According to GGA-PBE, Ru2AlSi [Fm-3m] has an E_form of -0.69 eV atom⁻¹.

At the GGA-PBEsol level, NiTiGe half-Heusler shows a C44 of 99.96 GPa, a ν_H of 0.262, a polycrystalline longitudinal sound velocity of 6.422 km s⁻¹, a polycrystalline transverse sound velocity of 3.645 km s⁻¹ and a θ_D^el of 494.0 K.

According to revPBE, RbYS2 [R-3m] (-1% biaxial strain in the (0001) plane) has a calculated min. direct gap of 2.956 eV.

According to r²SCAN, cubic Cd2PdNa [Fm-3m] has a magnetic moment of 0.00 Bohr magnetons per atom.